At the r2SCAN, quasi-harmonic to first order level, ZrMoN (P4/nmm) shows a mean linear thermal expansion coefficient at 300 K from r2SCAN of 5.9 ×10⁻⁶ K⁻¹, a r²SCAN mean coefficient of linear thermal expansion (CLTE) between 300 and 1000 K of 6.7 ×10⁻⁶ K⁻¹, an average Grüneisen parameter at 300 K (r2SCAN) of 1.72 and a constant-volume thermal pressure coefficient at 300 K from the r2SCAN functional of 4.44 MPa/K.
At the r2SCAN, quasi-harmonic to first order level, Ag9Zn2Si2 (I-43m) shows a mean linear thermal expansion coefficient at 300 K from r2SCAN of 22.5 ×10⁻⁶ K⁻¹, an average Grüneisen parameter at 300 K (r2SCAN) of 2.64 and a constant-volume thermal pressure coefficient at 300 K from the r2SCAN functional of 6.45 MPa/K.